Simulation summary

DFT-PBE predicts that Ti2NbN3 in Immm has a volume of the conventional unit cell of 120.1 Å³ and a number of formula units Z of 2.
PET-OMat-S (machine-learned potential) predicts that Al2CuW3 in P2/m has a unit cell volume of 90.34 Å³ and a number of atoms in the cell of 6.
DFT-PBEsol predicts that LaHg5Sr4 in P4/mmm has a cell volume V (10 atoms) of 297.0 Å³.
DFT-PBEsol predicts that Cd4HgSTe4 in R3m has a unit cell volume (hexagonal axes) of 966.7 Å³ and a number of formula units Z of 3.
PET-OMAD-S (machine-learned potential) gives Zn3HgSe4 in Amm2 a cell volume V of 382.0 Å³ and a number of formula units Z of 2.
vdW-DF-cx predicts that Sc3H2FBr3I3 in Cm has a cell volume V of 523.6 Å³ and a number of atoms in the cell of 24.
DFT-HSE06 predicts that SnIn2GeSe4 in P2/m has a cell volume of 199.4 Å³, a number of formula units Z of 1 and a volume per atom of 24.92 Å³.
PET-MAD-S 1.6 (machine-learned potential) gives CdLiCsSe2 in P2/c a unit-cell volume (Z = 2) of 289.2 Å³.
LDA+U predicts that cadmium(II) oxide in P63mc has a unit-cell volume (Z = 10) of 315.2 Å³.
DFT-HSE06 predicts that sodium hexafluoroarsenate(V) in R-3 has a unit cell volume (hexagonal axes, Z = 3) of 372.5 Å³.
bond-order (force field) gives zinc-blende cadmium(II) telluride in F-43m a unit cell volume of 272.7 Å³ and a number of formula units Z of 4.
RPBE predicts that half-Heusler lithium zinc arsenide in F-43m has a volume of the conventional unit cell of 220.8 Å³, a number of formula units Z of 4 and a volume per atom of 18.40 Å³.
DFT-r2SCAN predicts that ZrSc2Y2GdO12 in Cm has a unit cell volume (72 atoms) of 870.5 Å³.
DFT-r2SCAN predicts that beryllium telluride in P42/mnm has a unit cell volume of 190.6 Å³ and a number of atoms in the cell of 8.
MACE-MPA-0+D3(BJ) (machine-learned potential) gives stannic oxide in I-4 a unit-cell volume (24 atoms) of 563.4 Å³.
DFT-r2SCAN predicts that Sc8RhIn3 in P63mc has a unit-cell volume of 537.6 Å³ and a number of atoms in the cell of 24.
DFT-PBE predicts that tetragonal Ba-122 in I4/mmm (remark: doubtful) has a unit cell volume of 199.6 Å³, a number of atoms in the cell of 10 and a volume per atom of 19.96 Å³.
r²SCANh gives TaTiO3N in P21 a conventional cell volume of 130.3 Å³ and a number of formula units Z of 2.
MS2 predicts that NaCl-type yttrium monoarsenide has a volume of the unit cell of 195.4 Å³ and a number of formula units Z of 4.
GFN1-xTB (tight binding) predicts that 2H-indium(III) arsenide has a unit cell volume of 112.4 Å³ and a number of atoms in the cell of 4.
DFT-r2SCAN gives GaNbPt2 in P63/mmc a volume of the conventional unit cell (Z = 2) of 131.0 Å³ and a volume per atom of 16.38 Å³.
PET-OMat-S (machine-learned potential) gives BAl3P4 in Cc a volume of the conventional unit cell (32 atoms) of 586.3 Å³.
PET-OMAD-S (machine-learned potential) predicts that K in Im-3m has a unit cell volume (2 atoms) of 141.2 Å³.
r²SCAN+rVV10 predicts that BiIr2Sb5 in C2/m has a unit cell volume (32 atoms) of 819.8 Å³.